| compound | symmetry | functional | remark | result |
|---|---|---|---|---|
| MnTh4O4Se5 | #12 | r²SCAN | - | conventional cell volume 611.2 Å³; number of atoms in the cell 28 |
| Ge4Si | #139 | SCAN+rVV10 | - | conventional cell volume 179.7 Å³; number of atoms in the cell 10; volume per atom 17.97 Å³ |
| Mg2AgZn2Hg | #12 | WC | - | volume of the conventional unit cell 212.0 Å³; number of formula units Z 2 |
| Ti3VSi3Ge | #6 | PET-OMat-S (machine-learned potential) | - | unit cell volume (Z = 1) 118.9 Å³ |
| In2Al2PAs3 | #65 | PET-MAD-S 1.6 (machine-learned potential) | - | unit cell volume 322.7 Å³; number of formula units Z 2 |
| LaRh5Pd2Ga9 | #107 | r²SCAN | - | unit cell volume (Z = 2) 526.3 Å³ |
| TaVN2 | #123 | MACE-MPA-0 (machine-learned potential) | not the ground state | conventional cell volume 39.12 Å³; number of atoms in the cell 4; volume per atom 9.781 Å³ |
| CoPd3Ni4 | #139 | EAM (force field) | - | unit cell volume 202.2 Å³; number of formula units Z 2 |
| Rb2Na2STe | P4mm | r²SCAN | - | cell volume V (6 atoms) 195.1 Å³; volume per atom 32.52 Å³ |
| Sr5PtC2S2 | #8 | r²SCAN | - | volume of the conventional unit cell (20 atoms) 571.2 Å³ |
| Zr2AlC MAX phase | #194 | GGA-PBE | - | unit cell volume 139.4 Å³; number of atoms in the cell 8; volume per atom 17.42 Å³ |
| HfTi2Se | Cmcm | GGA-PBEsol | - | cell volume 270.5 Å³; number of formula units Z 4 |
| ilmenite-type ZnSiO3 | R-3 | PET-OMat-S (machine-learned potential) | - | conventional cell volume (hexagonal axes, Z = 6) 280.3 Å³; volume per atom 9.343 Å³ |
| NiIr | #51 | r²SCAN | - | unit-cell volume (Z = 2) 49.80 Å³; volume per atom 12.45 Å³ |
| Ti5Si3 | #193 | SCAN | - | volume of the conventional unit cell (16 atoms) 244.8 Å³ |
| AgCl4F | #15 | r2SCAN+rVV10 | - | volume of the unit cell 591.8 Å³; number of atoms in the cell 24 |
| K2TaAlO6 | #225 | HISS | - | cell volume 469.4 Å³; number of atoms in the cell 40; volume per atom 11.74 Å³ |
| Zr4RuCo | I422 | r²SCAN | - | unit cell volume (Z = 2) 232.3 Å³ |
| Ac2O2Te | #139 | r2SCAN+rVV10 | - | unit-cell volume 243.3 Å³; number of formula units Z 2 |
| La3Ir7Rh2 | #166 | r2SCAN+rVV10 | - | unit cell volume (hexagonal axes) 654.5 Å³; number of formula units Z 3 |
| MoBO4 | #82 | GGA-PBEsol | - | unit-cell volume 173.0 Å³; number of formula units Z 2 |
| La2PdPtAl2N2 | #11 | r²SCAN | - | unit-cell volume (Z = 2) 279.7 Å³ |
| CdHgTe2 | #115 | LDA | - | unit cell volume 131.7 Å³; number of atoms in the cell 4 |
| Na2W3O9 | #164 | PET-OMAD-S (machine-learned potential) | - | unit cell volume 171.8 Å³; number of atoms in the cell 14 |